DFT results

compound & symmetry & functional & result \\
\hline
CuPd$_{8}$Sb$_{2}$ & Immm & r2SCAN meta-GGA & unit cell volume 354.2 Å³; number of atoms in the cell 22 \\
In$_{4}$CdZnO$_{8}$ & F$\bar{4}$3m & DFT (PBE) & cell volume V 778.8 Å³; number of formula units Z 4; volume per atom 13.91 Å³ \\
Nb$_{4}$C$_{2}$PS & P$\bar{6}$m2 & PET-OMAD-S (machine-learned potential) & cell volume (8 atoms) 107.0 Å³ \\
Ni$_{8}$CoFe$_{2}$Mn & P4/mmm & MEAM (force field) & unit-cell volume 134.9 Å³; number of formula units Z 1 \\
Zr3BN & R-3 & HISS & volume of the unit cell (hexagonal axes, 30 atoms) 465.1 Å³ \\
ordered Ga$_{0.5}$Al$_{0.5}$BN$_{2}$ & Cm & TM & cell volume (16 atoms) 132.4 Å³ \\
BaTb2MgO5 & Pnma & r2SCAN meta-GGA & volume of the conventional unit cell 502.6 Å³; number of atoms in the cell 36 \\
FeNi4Cu2 & C2/m & r2SCAN meta-GGA & conventional cell volume 153.3 Å³; number of formula units Z 2 \\
BiTlTe$_{2}$ & R$\bar{3}$m & r2SCAN meta-GGA & cell volume V (hexagonal axes) 428.2 Å³; number of atoms in the cell 12; volume per atom 35.68 Å³ \\
HoCo2Si2 & I4/mmm, no. 139 & PET-OMat-S (machine-learned potential) & volume of the conventional unit cell (10 atoms) 145.3 Å³ \\
PbSrSO$_{6}$ & P312 & PBEsol+D3(BJ) & cell volume (Z = 1) 118.4 Å³ \\
Pt$_{8}$Cr$_{2}$V & Immm & DFT (PBEsol) & volume of the unit cell 328.0 Å³; number of formula units Z 2 \\
Ni$_{2}$Li$_{7}$ & P$\bar{3}$1m & BEEF-vdW & unit cell volume (9 atoms) 130.3 Å³; volume per atom 14.48 Å³ \\
Pd$_{3}$Fe$_{5}$Mn$_{2}$ & P2/m & MACE-MPA-0 (machine-learned potential) & cell volume (10 atoms) 130.8 Å³ \\
Al$_{2}$Ga$_{3}$Lu & P$\bar{3}$m1 & MACE-MPA-0 (machine-learned potential) & unit cell volume 109.9 Å³; number of atoms in the cell 6; volume per atom 18.31 Å³ \\
PtNiW & Imm2 & r2SCAN meta-GGA & conventional cell volume (Z = 2) 82.44 Å³ \\